Simulation summary

r2SCAN predicts that Ca2Pd4GaSn3 (space group P-4m2) has an ε″ (interband, 0.5 eV) of 82, an ε″ (interband, 0.75 eV) of 46, an ε″ (interband, 1 eV) of 28, an ε″ (interband, 1.25 eV) of 22, an ε″ (interband, 1.5 eV) of 16 and an ε″ (interband, 2 eV) of 8.8.
r2SCAN predicts that Mg1 Pt4 Si2 Y1 (space group No. 38) has an ε″ (interband, 0.5 eV) of 39, an ε″ (interband, 0.75 eV) of 27, an ε″ (interband, 1 eV) of 18, an ε″ (interband, 1.25 eV) of 19, an ε″ (interband, 1.5 eV) of 22 and an ε″ (interband, 2 eV) of 16.
r2SCAN+rVV10 gives Bi3 S2 Se2 (space group No. 12) an ε″ (interband, 3 eV) of 19 and an ε″ (interband, 5 eV) of 8.3.
r2SCAN gives Mn1 Ni5 Zn4 (space group No. 123) an ε″ (interband, 3 eV) of 7.8 and an ε″ (interband, 5 eV) of 7.6.
r2SCAN gives Ni3 Si3 Y1 (space group No. 139) an ε″ (interband, 3 eV) of 13 and an ε″ (interband, 5 eV) of 8.4.
r2SCAN gives Ga1 La1 Si1 (space group No. 156) an ε″ (interband, 0.5 eV) of 52, an ε″ (interband, 0.75 eV) of 40, an ε″ (interband, 1 eV) of 34, an ε″ (interband, 1.25 eV) of 27, an ε″ (interband, 1.5 eV) of 22 and an ε″ (interband, 2 eV) of 17.
r2SCAN gives S8 Zr5 (space group No. 12) an ε″ (interband, 3 eV) of 7.1 and an ε″ (interband, 5 eV) of 6.4.
r2SCAN predicts that Cu2 Ge2 Ni3 (space group No. 166) has an ε″ (interband, 0.5 eV) of 46, an ε″ (interband, 0.75 eV) of 40, an ε″ (interband, 1 eV) of 23, an ε″ (interband, 1.25 eV) of 16, an ε″ (interband, 1.5 eV) of 13 and an ε″ (interband, 2 eV) of 14.